When HfAgScS$_4$ (Imma, orthorhombic) is calculated with r2SCAN meta-GGA, the unit cell volume (Z = 4) is 611.2 Å³ and the volume per atom is 21.83 Å³.

When Al$_5$Mn (P$\bar{6}$2m, hexagonal) is calculated with PET-OMat-S (machine-learned potential), the unit cell volume is 86.63 Å³ and the number of atoms in the cell is 6.

When magnesium germanium nitride (MgGeN$_2$) (P3m1, trigonal) is calculated with DFT (PBEsol), the unit cell volume is 48.12 Å³ and the number of atoms in the cell is 4.

When NaAu3S2 (C2/m) is calculated with r2SCAN meta-GGA, the unit cell volume (24 atoms) is 559.5 Å³.

We ran r2SCAN meta-GGA on A15 triniobium germanide and found that its volume of the conventional unit cell is 136.2 Å³ and its number of atoms in the cell is 8.

We ran rigid-ion Morse (force field) on TiSi$_2$O$_6$ (C2, monoclinic) and found that its unit cell volume (18 atoms) is 258.5 Å³.

When ZnGa2Se3Te (P1) is calculated with DFT (PBEsol), the unit cell volume is 175.6 Å³, the number of formula units Z is 1 and the volume per atom is 25.09 Å³.

We ran r2SCAN meta-GGA on Au$_3$Cu$_4$Rh (I4/mmm, tetragonal) and found that its cell volume is 224.3 Å³ and its number of formula units Z is 2.

When HgMnS$_2$ (P3m1, trigonal) is calculated with DFT (PBEsol) (remark: not the ground state), the unit cell volume (Z = 1) is 92.67 Å³ and the volume per atom is 23.17 Å³.

When Ta$_2$ZrTiN$_4$ (Pmm2, orthorhombic) is calculated with r2SCAN+rVV10, the cell volume is 85.03 Å³, the number of formula units Z is 1 and the volume per atom is 10.63 Å³.

When Pb$_2$GeTe$_3$ (C2/m, monoclinic) is calculated with OFR2, the unit cell volume (Z = 2) is 372.6 Å³.

We ran r2SCAN meta-GGA on ordered Rb$_{1.5}$Na$_{1.5}$As (R$\bar{3}$m, rhombohedral) and found that its conventional cell volume (hexagonal axes, 24 atoms) is 899.9 Å³ and its volume per atom is 37.49 Å³.

When Ga$_3$HgIr$_4$ (P4/mmm, tetragonal) is calculated with DFT (PBEsol), the cell volume V is 117.0 Å³ and the number of formula units Z is 1.

When SnHfSi$_4$Ge$_6$ (C222, orthorhombic) is calculated with DFT (PBE), the conventional cell volume is 585.4 Å³ and the number of formula units Z is 2.

When NbReS2Se2 (P3m1) is calculated with DFT-LDA, the unit cell volume (Z = 1) is 110.3 Å³.

We ran r2SCAN meta-GGA on dihafnium selenide (Hf$_2$Se) (P6$_3$/mmc, hexagonal) and found that its volume of the unit cell (6 atoms) is 125.3 Å³.

When SnGeSi$_6$ (P$\bar{4}$2m, tetragonal) is calculated with r2SCAN meta-GGA, the unit cell volume is 176.5 Å³, the number of formula units Z is 1 and the volume per atom is 22.07 Å³.

We ran r2SCAN meta-GGA on Y$_3$Cm$_2$P$_4$ (R$\bar{3}$m, rhombohedral) and found that its volume of the conventional unit cell (hexagonal axes) is 682.6 Å³ and its number of atoms in the cell is 27.

We ran r2SCANh on CsCl-type caesium bromide (Pm$\bar{3}$m, cubic) and found that its unit cell volume (Z = 1) is 80.54 Å³.

We ran r2SCAN+rVV10 on fluorite-type strontium dichloride and found that its unit-cell volume is 335.8 Å³ and its number of atoms in the cell is 12.

We ran PBE+D3(BJ) on VWS3Te (P3m1, No. 156) and found that its volume of the conventional unit cell (Z = 1) is 110.1 Å³.

When spinel AlV$_2$O$_4$ (Fd$\bar{3}$m, cubic) is calculated with SevenNet-l3i5 (machine-learned potential), the unit cell volume (Z = 8) is 593.7 Å³.

We ran r2SCAN+rVV10 on TiCs$_2$S$_3$ (Cmcm, orthorhombic) and found that its cell volume (Z = 4) is 735.4 Å³.

We ran HSE06 hybrid DFT on BaMgTl2Cl6 (R-3) and found that its cell volume (hexagonal axes) is 945.6 Å³ and its number of atoms in the cell is 30.